DFT results

[AM05] K2NiF4-type rubidium tetrafluorozincate: volume of the conventional unit cell (Z = 2) = 240.2 Å³
[EAM (force field)] NiFe (P-6m2): volume of the conventional unit cell (Z = 1) = 22.61 Å³
[PBE] Ni2Mn5O12 (C2/m): volume of the conventional unit cell (38 atoms) = 408.1 Å³
[r2SCAN+rVV10] Zn2(TeO3)Br2 (Pccn): volume of the conventional unit cell (Z = 8) = 1281 Å³
[LDA] Ag (Im-3m): volume of the conventional unit cell (2 atoms) = 32.53 Å³
[r²SCAN] BeS2 (Pa-3): volume of the conventional unit cell = 170.6 Å³, number of formula units Z = 4
[optB88-vdW] VTaS5 (Pmm2): volume of the conventional unit cell (Z = 1) = 171.3 Å³, volume per atom = 24.47 Å³
[PET-OMAD-S (machine-learned potential)] tungsten trisulfide (P-42_1m): volume of the conventional unit cell (Z = 4) = 399.5 Å³
[PBEsol] Cu4Pt2La3 (C2/m): volume of the conventional unit cell = 367.9 Å³, number of atoms in the cell = 18
[LDA] pyrophanite (manganese titanate) (R-3): volume of the conventional unit cell (hexagonal axes) = 301.5 Å³, number of atoms in the cell = 30
[EAM (force field)] Cu9Au2Al (P-3m1): volume of the conventional unit cell = 158.7 Å³, number of formula units Z = 1
[PBE] ZrSiGe2 (P3m1): volume of the conventional unit cell = 209.6 Å³, number of atoms in the cell = 8